| Crystal | Symmetry | Functional | Perceptual lightness L* | CIELAB a* | CIELAB b* (+ yellow, − blue) | CIELAB chroma |
|---|---|---|---|---|---|---|
| Br4 Ca1 La1 | C2/c | r2SCAN+rVV10 | 47 | 6 | 9 | 11 |
| Ga1 Rh1 Th1 | P-62m | DFT-r2SCAN | 77 | 2 | 2 | 3 |